Compound & Symmetry & System & Method & Remark & Result & observed \\
\hline
Mg$_3$AuZn$_2$ & P4/mmm & - & DFT (r2SCAN) & - & volume 17.4 Å³ per atom & - \\
FeRhAs & P2$_1$/m & - & DFT (r2SCAN) & - & volume 13.8 Å³ per atom & - \\
Ti(0001) on SrHfO3(001) (orthorhombic perovskite structure) & - & - & r²SCAN+rVV10 & this method failed a lab check: a work of adhesion's change between two substrates & work of separation 2.36 J/m²; work of adhesion (at most twice the metal's surface energy) 2.36 J/m²; contact angle 91.1 degrees & - \\
SnO$_2$ & P2$_1$ & - & HISS & doubtful & calculated band gap 5.17 eV & SnO2 (phase not stated): band gap 3.6 eV (bulk, approximate) \\
Ba$_2$Cd$_2$As$_3$ & C2/m & CB electrons & HSE06+SOC & - & highest power factor over relaxation time (300 K) 6.1 ×10¹⁰ W/(m K² s); highest power factor over relaxation time (600 K) 12 ×10¹⁰ W/(m K² s); highest power factor over relaxation time (900 K) 17 ×10¹⁰ W/(m K² s) & - \\
C$_{14}$H$_8$N$_4$S$_6$ & P$\bar{1}$ & - & r²SCAN+rVV10 & - & mean Bader charge (C) 0.19 e; mean Bader charge (H) 0.10 e; mean Bader charge (N) -1.26 e; mean Bader charge (S) 0.26 e & - \\
PbAl$_2$O$_4$ & Ama2 & at 600 K & DFT (r2SCAN) & - & cubic forces at classical thermal displacements percent of harmonic 21; four phonon percent of heat carrying phonons scattering 29; tunnelling percent of conductivity 40 & - \\
Ru$_2$O$_2$F$_3$ & C2/c & - & DFT (r2SCAN) & - & electron mass (along b) 0.88 m_e; electron mass (at 4° from c) 4.9 m_e; electron mass (at 4° from the normal to the bc plane) 21 m_e & - \\
Pb$_6$S$_4$SeTe & Cm & neutral vacancy on the S sublattice (VS) (site 2 of 4), 36-atom cell & hybrid DFT (HSE06) & - & calculated widest gap near the Fermi level 0.999 eV; calculated gap between filled and empty levels 0.999 eV & - \\
Ag$_2$HgOCl$_2$ & Cmc2$_1$ & - & DFT (r2SCAN) & - & r2SCAN gap without the coupling 1.05 eV & - \\
BP$_{0.238}$As$_{0.762}$O$_4$ & I$\bar{4}$ & random substitutional alloy & hybrid DFT (HSE06) & - & calculated band gap with spin-orbit coupling 7.08 eV; least direct gap at the points calculated 8.12 eV; calculated gap bowing 2.31 eV & - \\
C$_4$HN$_7$O$_3$ & P2$_1$/c & - & r²SCAN+rVV10 & - & electron mass (along b) 5.1 m_e; electron mass (at 6° from a) 7.0 m_e; electron mass (at 6° from the normal to the ab plane) 8.5 m_e & - \\
LiGeSbTe3 & Imm2 & (011) surface & DFT (r2SCAN) & - & surface energy 0.24 J/m² & - \\
InN(10$\bar{1}$0) deposited on PdS$_2$(001) & - & - & r²SCAN+rVV10 with HSE06 band edges & - & valence offset (film less substrate) -0.882 eV; conduction offset (film less substrate) -1.10 eV & - \\
K$_2$ThPbSeS$_3$ & Pm & - & DFT-PBEsol & - & static dielectric constant 17.1 & - \\
Ca$_2$CdSe$_2$F$_2$ & P$\bar{4}$m2 & - & DFT (r2SCAN) & - & lowest optical phonon at the zone centre (negative if imaginary) 60.63 cm⁻¹; mean electronic relative permittivity 4.679; long-wavelength refractive index (mean over directions) 2.163 & - \\
GaTiOF5 & P1 & - & r²SCAN, at 300 K with vibrations & - & volume at 300 K with vibrations by r2SCAN 12.90 Å³ per atom & - \\
Zr$_2$Ni$_{15}$Zn$_2$ & R$\bar{3}$m & - & DFT (r2SCAN) & - & magnetisation 0.25 T; spin polarisation at Fermi level -44 % & - \\
CaSb3 & P-1 & - & r²SCAN+rVV10 & - & reflectance (450 nm) 57 %; reflectance (550 nm) 54 %; reflectance (633 nm) 54 %; reflectance (650 nm) 54 % & - \\
VIr$_2$Pt & P4/mmm & - & DFT (r2SCAN) & - & resistivity times mean free path along worst axis 8.27 ×10⁻¹⁶ Ω m²; spin polarisation of current 19 % & - \\
W(110)/MgGa$_2$O$_4$(001) & - & - & r²SCAN+rVV10 & - & spacing 2.01 Å & - \\
Rb$_2$MgSnCl$_6$ & Fm$\bar{3}$m & - & r²SCAN+rVV10 shifted to the HSE06 gap & - & onset of direct absorption at 10 per μm 4.30 eV; direct absorption at 589 nm 0.00 per μm; efficiency of an ideal solar cell 0.5 μm thick by direct absorption 0.0 % & - \\
In$_2$O$_3$ & P31c & - & DFT (r2SCAN) & - & density 6.764 g/cm³; mean distance to the nearest neighbour 2.090 Å; lattice constant a 7.464 Å; lattice constant c 5.651 Å; mean distance from the In site to its first shell of neighbours 2.131 Å & In2O3 (D5_3, Ia-3): density 7.179 g/cm³ \\
MgSbTe & Pm & - & r²SCAN+rVV10 & - & density 4.67 g/cm³; energy above competing phases 22 meV/atom; cohesive energy 3.04 eV/atom; states at Fermi level 0.03 per eV per atom & - \\
CaPt$_3$Ga$_2$ & P6/mmm & (10$\bar{1}$0) surface plane, top layer Ga, then 2 Pt and, on the other side, top layer CaPt, then Ga & DFT (r2SCAN) & - & mean surface energy 1.51 J/m²; mean tensile surface stress averaged over directions 1.2 N/m & - \\
GaAlAsSb & R3m & - & DFT (LDA) & doubtful: it includes the strain energy of another functional's geometry & formation energy -0.20 eV per atom & - \\
Zr2TiAuN & P4/mmm & - & DFT (r2SCAN) & - & mean interband ε2 from 800 to 2500 nm 27 & - \\
LiMgIrH$_6$ & F$\bar{4}$3m & - & hybrid DFT (HSE06) & - & calculated band gap 4.51 eV & - \\
Al$_2$SiO$_4$F$_2$ & Pnma & - & DFT (r2SCAN) & - & isochoric specific heat at 298 K 0.775 J/(g K) & - \\
a-HfO$_2$–Ti$_3$Mn interface & - & - & r²SCAN with HSE06 band edges & a learned potential made the glass; doubtful & hole barrier 4.271 eV & - \\
K2BeI4 & P21/m & - & r²SCAN+rVV10 & has imaginary modes; without LO-TO splitting & highest zone-center phonon 426 cm⁻¹ & - \\
Hf$_4$ZnGeC$_2$ & P$\bar{6}$m2 & - & DFT (r2SCAN) & - & reflectance (450 nm) 44 %; reflectance (550 nm) 50 %; reflectance (633 nm) 51 %; reflectance (650 nm) 49 % & - \\